Calculated properties

Task: estimate the r2SCAN+rVV10 with HSE06 band edges result for La(111) on a KCl(001) (rock salt type) substrate.
Answer: Ec − EF at the interface 1.38 eV

Task: estimate the r2SCAN+rVV10 with HSE06 band edges result for a tetragonal WSi2(001) contact on high-temperature BaSiO3(001) (remark: this method failed a lab check: a barrier's change between two metals on one substrate).
Answer: Ec − EF at the interface 2.03 eV and EF − Ev at the interface 4.43 eV

Q: What does r2SCAN+rVV10 with HSE06 band edges give for a rhombohedral SrSn2As2(0001) contact on orthorhombic Si2N2O(100) (remark: this method failed a lab check: a barrier's change between two metals on one substrate)?
A: The Ec − EF at the interface is 3.31 eV and the EF − Ev at the interface is 3.34 eV.

Task: estimate the r2SCAN with hybrid band edges result for amorphous Si0.5Ta0.5O1.93N0.21 on GaN (remark: a learned potential made the glass; this method failed a lab check: barrier for electrons).
Answer: Ec(Si0.5Ta0.5O1.93N0.21) - Ec(GaN) 1.701 eV

Task: estimate the r2SCAN+rVV10 with HSE06 band edges result for a fcc Co(111) contact on hexagonal WSe2(0001) (remark: this method failed a lab check: a barrier's change between two metals on one substrate).
Answer: Ec − EF at the interface 0.61 eV and EF − Ev at the interface 0.80 eV

Task: estimate the r2SCAN+rVV10 with HSE06 band edges result for P63/mmc Nb2AlC(0001) on Pnma GeS(100) (remark: this method failed a lab check: a barrier's change between two metals on one substrate).
Answer: Ec − EF at the interface 0.316 eV and EF − Ev at the interface 1.37 eV

Task: estimate the r2SCAN+rVV10 with HSE06 band edges result for a face-centered cubic Au(111) contact on hexagonal CuI(0001)A (remark: this method failed a lab check: a barrier's change between two metals on one substrate).
Answer: Ec − EF at the interface 1.96 eV and EF − Ev at the interface 0.637 eV

Task: estimate the r2SCAN with HSE06 band edges result for the ZrN/InAlP2(001) interface (remark: this method failed a lab check: a barrier's change between two contacts on one III–V crystal; this method failed a lab check: a barrier's change between two nitrides or other such compounds on Si or Ge).
Answer: Ec − EF at the interface 0.96 eV and EF − Ev at the interface 1.27 eV